Computed values

Ti2TaBa3O9 (P4/mmm)
functional: PBE
unit cell volume: 203.3 Å³
number of atoms in the cell: 15
volume per atom: 13.55 Å³

Ga2Zn2Pt2Sc (R-3m)
functional: r2SCAN
unit cell volume (hexagonal axes): 341.5 Å³
number of formula units Z: 3
volume per atom: 16.26 Å³

FeCo6 (R-3)
functional: SevenNet-l3i5 (machine-learned potential)
unit cell volume (hexagonal axes, 21 atoms): 232.3 Å³
volume per atom: 11.06 Å³

Ru3Ge (P6_3/mmc)
functional: rev-vdW-DF2
unit cell volume (8 atoms): 113.0 Å³
volume per atom: 14.13 Å³

InNaFr2Cl6 (Fm-3m)
functional: HSEsol
unit cell volume: 1180 Å³
number of formula units Z: 4

KAlSn2O6 (P4/mmm)
functional: PBEsol
unit cell volume (10 atoms): 127.4 Å³

Ge3C (R3m)
functional: PBEsol
unit cell volume (hexagonal axes, Z = 3): 204.8 Å³

Ag2GaBSi2 (P-6m2)
functional: PBEsol
unit cell volume (6 atoms): 96.29 Å³

YIn2O2 (R-3m)
functional: r2SCAN
unit cell volume (hexagonal axes, 15 atoms): 302.7 Å³
volume per atom: 20.18 Å³

OsEuNaH6 (F-43m)
functional: r2SCAN
unit cell volume (Z = 4): 377.6 Å³

6H-cadmium iodide (P3m1)
functional: r²SCAN+rVV10
unit cell volume (9 atoms): 323.0 Å³

FeU4Si3 (I4/mcm)
functional: r2SCAN
unit cell volume (Z = 4): 599.7 Å³